Calculated properties

Task: estimate the r2SCAN meta-GGA result for Al₂O₃ (space group Cm).
Answer: unit-cell volume (Z = 32) 1602 Å³ and volume per atom 10.01 Å³

Q: What does r2SCAN meta-GGA give for TlAgHgF₆ (space group P4₂nm)?
A: The unit-cell volume is 299.0 Å³ and the number of atoms in the cell is 18.

Task: estimate the rVV10 result for C₂₀H₁₆Cl₄Cu₄P₄ (space group P1̄).
Answer: unit-cell volume (Z = 1) 604.5 Å³ and volume per atom 12.59 Å³

Task: estimate the r2SCAN meta-GGA result for MgZn₂S₃ (space group Cc).
Answer: unit-cell volume (Z = 4) 493.2 Å³